Calculated properties

La2SeS2 (P-3m1) was studied in r2SCAN+rVV10, where its DOS effective mass md* of the conduction band equals 1.2 m₀, its Nc at room temperature equals 3.3e+19 cm^-3, its energy offset of the second conduction band from the first equals 0.62 eV, its effective hole mass equals 0.64 m₀, its hole DOS effective mass equals 0.60 m₀ and its valence band effective density of states Nv at room temperature equals 1.2e+19 cm^-3.